First-principles data

Y₃VO₆ in R3̄ was studied in r²SCAN+U (remark: the magnetic order is undecided), where its magnetic moment equals 2.0 μB per formula unit.
ZrCu4Ag in F-43m was studied in r2SCAN, where its net moment equals 0.00 μB/formula unit.
Within PBE, BiRhTe₃ in Pnma is found to have a net moment per formula unit of 0.00 μB.
Within r²SCAN+rVV10, Y2O2Te in I4/mmm is found to have a total magnetic moment per formula unit of 0.00 μB.